MgZn4SSe4 in I-4m2, lattice parameters set to CdZn4SSe4 values | HSE06 hybrid DFT | min. optical phonon freq. at Γ (imag. as negative): 50.54 1/cm
BiGaF6 in R-3, +1% biaxial strain in the (11-20) plane, other dimensions held | HSE06 hybrid DFT | min. optical phonon freq. at Γ (imag. as negative): 67.54 1/cm
Hg3STe2 in Imm2 | rev-vdW-DF2 | min. optical phonon freq. at Γ (imag. as negative): 18.17 1/cm
TaHfW4Mo2 in P-4m2 | PET-MAD-S 1.6 (machine-learned potential) | min. optical phonon freq. at Γ (imag. as negative): 105.9 1/cm
barium strontium magnesium antimonide Ba2SrMg2Sb4 in C2/m | PET-OMAD-S (machine-learned potential) | min. optical phonon freq. at Γ (imag. as negative): 60.49 1/cm
silver titanium chloride Ag2TiCl6 in R-3 | DFT (PBEsol) | min. optical phonon freq. at Γ (imag. as negative): 35.29 1/cm | average high-frequency dielectric constant: 5.969 | polarization-averaged long-wavelength refractive index: 2.443
copper indium aluminum oxide Cu3In2AlO6 in C2/m | r2SCAN meta-GGA | min. optical phonon freq. at Γ (imag. as negative): 59.11 1/cm
cesium silver titanium sulfide Cs2Ag2TiS4 in C222 | HSE12s+SOC | min. optical phonon freq. at Γ (imag. as negative): 14.63 1/cm
La-Ru-Al compound LaRu2Al2 in I4/mmm | PET-OMAD-S (machine-learned potential) | min. optical phonon freq. at Γ (imag. as negative): 78.80 1/cm
C15 NbCo2 in Fd-3m, +1% uniaxial strain parallel to [111] | HSE06 hybrid DFT | min. optical phonon freq. at Γ (imag. as negative): -104.3 1/cm
francium gold copper selenide FrAu2CuSe2 in C2/m | DFT (PBEsol) | min. optical phonon freq. at Γ (imag. as negative): 34.24 1/cm | average high-frequency dielectric constant: 6.421 | polarization-averaged long-wavelength refractive index: 2.534
Ni-Cu compound Ni3Cu in I4/mmm | DFT (PBEsol) | min. optical phonon freq. at Γ (imag. as negative): 209.7 1/cm
gadolinium copper germanide GdCuGe in P6_3/mmc | PET-OMat-S (machine-learned potential) | min. optical phonon freq. at Γ (imag. as negative): -42.05 1/cm
SnSi3 in Pmmn, on the lattice of GeSi3 | r2SCAN meta-GGA (remark: doubtful) | min. optical phonon freq. at Γ (imag. as negative): 45.30 1/cm
Hf-Pt-Au compound HfPt2Au in I4/mmm, -1% (001) biaxial strain | r2SCAN meta-GGA | min. optical phonon freq. at Γ (imag. as negative): 107.9 1/cm
La-Ga compound LaGa4 in I4/mmm | vdW-DF | min. optical phonon freq. at Γ (imag. as negative): 20.23 1/cm
InGa3AlAs2Sb3 in Cm, at 4.5 GPa | HSE06 hybrid DFT | min. optical phonon freq. at Γ (imag. as negative): 38.61 1/cm
AlPO4 in P21, -2.4% biaxial strain in the (001) plane | PET-OMat-S (machine-learned potential) | min. optical phonon freq. at Γ (imag. as negative): 55.82 1/cm
Cs2SeI4 in I4/mmm, -1.5% biaxial strain in the (001) plane | DFT (PBEsol) | min. optical phonon freq. at Γ (imag. as negative): 13.31 1/cm | average high-frequency dielectric constant: 4.229 | polarization-averaged long-wavelength refractive index: 2.056
lead carbide Pb2C in I-4m2 | HSE06 hybrid DFT | min. optical phonon freq. at Γ (imag. as negative): -34.16 1/cm
Ti-Bi compound Ti3Bi2 in R-3m | PET-OMat-S (machine-learned potential) | min. optical phonon freq. at Γ (imag. as negative): 64.87 1/cm
Ta2W3CN4 in P-6m2 | PET-OMat-S (machine-learned potential) | min. optical phonon freq. at Γ (imag. as negative): 52.05 1/cm
chalcopyrite CuBSe2, -1.5% uniaxial strain parallel to [110] | DFT (PBEsol) | min. optical phonon freq. at Γ (imag. as negative): 75.31 1/cm | average high-frequency dielectric constant: 9.983 | polarization-averaged long-wavelength refractive index: 3.160
potassium indium oxide KInO2 in P-3m1 | SevenNet-0 (machine-learned potential) | min. optical phonon freq. at Γ (imag. as negative): 73.99 1/cm
TiCr5Ga2 in P-4m2 | r2SCAN meta-GGA | min. optical phonon freq. at Γ (imag. as negative): 116.0 1/cm
cadmium mercury zinc sulfide CdHg2Zn2S5 in Imm2 | DFT (PBEsol) | min. optical phonon freq. at Γ (imag. as negative): 19.22 1/cm | average κ_L at 300 K: 1.748 W m-1 K-1 | Tr(κ_L)/3 at 300 K with zero isotopic mass variance: 1.785 W m-1 K-1
Sc2PN in P4/mmm | r2SCAN meta-GGA | min. optical phonon freq. at Γ (imag. as negative): -196.1 1/cm
cobalt aluminum germanide Co2AlGe2 in P-3m1, -2% (0001) biaxial strain | HSE06 hybrid DFT | min. optical phonon freq. at Γ (imag. as negative): 167.0 1/cm
TiPdPtGa in F-43m | r2SCAN meta-GGA | min. optical phonon freq. at Γ (imag. as negative): 51.78 1/cm
AlGa3N2As2 in P3m1 | PET-MAD-S 1.6 (machine-learned potential) | min. optical phonon freq. at Γ (imag. as negative): 58.03 1/cm
Hf-V-Al compound HfVAl2 in P4/mmm | GAM | min. optical phonon freq. at Γ (imag. as negative): 133.1 1/cm
yttrium aluminum indium chloride Y2AlInCl8 in P-1 | rVV10 | min. optical phonon freq. at Γ (imag. as negative): -61.49 1/cm